Simulation summary

Crystal  Space group  Theory  Result
Ga2BAs3  I-4m2  MS-PBEl  volume of the conventional unit cell (Z = 2) 237.4 Å³
Ba17SrCa9O27  P3m1  PBE0  cell volume (Z = 1) 994.1 Å³
WNbTaC3  Fmm2  PBEsol  unit cell volume 257.2 Å³; number of atoms in the cell 24
HgMg5O6  P-3m1  PET-OMAD-S (machine-learned potential)  conventional cell volume 121.6 Å³; number of formula units Z 1
VCs3O2S2  Imm2  PET-MAD-S 1.6 (machine-learned potential)  unit cell volume 505.3 Å³; number of formula units Z 2
VOCl  Pmmn  HSEsol  volume of the unit cell (6 atoms) 102.4 Å³
Pt4Si5  I4/mmm  PBEsol  unit cell volume 259.2 Å³; number of formula units Z 2; volume per atom 14.40 Å³
Ga3Au5Ca2  Cmc2_1  r²SCAN  cell volume V (Z = 4) 789.6 Å³; volume per atom 19.74 Å³
Cr12IrRh3  Fm-3  PBEsol  volume of the conventional unit cell (Z = 4) 766.6 Å³
Cu2O(SO4)  C2/m  MACE-MPA-0 (a learned potential that was trained on PBE), at its own relaxed structure and not DFT's  unit cell volume 400.0 Å³; number of formula units Z 4
IrBi2  C2/m  MACE-MPA-0 (machine-learned potential)  conventional cell volume 327.4 Å³; number of atoms in the cell 12
AlGa5N6  P31m  LDA  conventional cell volume (12 atoms) 135.5 Å³
tantalum metal (Ta)  Im-3m  PBE  cell volume 36.57 Å³; number of atoms in the cell 2
NaK3TeSeO8  P3m1  MACE-MPA-0 (machine-learned potential)  unit cell volume (14 atoms) 249.0 Å³; volume per atom 17.78 Å³
TiAgAu  I4mm  MACE-MPA-0 (machine-learned potential)  volume of the unit cell 102.9 Å³; number of atoms in the cell 6
Pd2Ba3  C2/m  r²SCAN  volume of the unit cell 757.8 Å³; number of atoms in the cell 20; volume per atom 37.89 Å³
hcp magnesium metal  P6_3/mmc  PBE+D2  unit-cell volume 41.64 Å³; number of atoms in the cell 2
Ga3NaN3H  P3m1  HSE06  cell volume V 93.36 Å³; number of atoms in the cell 8; volume per atom 11.67 Å³
ordered Sc2Te1.75Se1.25  Pm  r²SCAN  unit cell volume 492.3 Å³; number of atoms in the cell 20
HgCu2SiTe4  Pmn2_1  SOGGA  volume of the conventional unit cell 431.2 Å³; number of atoms in the cell 16
nickel monotelluride (NiTe)  R-3m  r2SCAN+rVV10  unit cell volume (hexagonal axes, 12 atoms) 251.9 Å³
Zn2LaGeN  Cmcm  r²SCAN  conventional cell volume 337.1 Å³; number of atoms in the cell 20; volume per atom 16.85 Å³
AlSrB4  P6/mmm  r²SCAN  volume of the conventional unit cell (6 atoms) 64.38 Å³
NbTl2CsSe4  I-42m  PBEsol  cell volume 520.7 Å³; number of formula units Z 2; volume per atom 32.55 Å³